DFT results

Ru3Ir4Co in Amm2 | r2SCAN | conventional cell volume (16 atoms): 216.8 Å³ | volume per atom: 13.55 Å³
Ba2Mg6Si2Ge in Cm | r2SCAN | unit-cell volume: 1144 Å³ | number of formula units Z: 4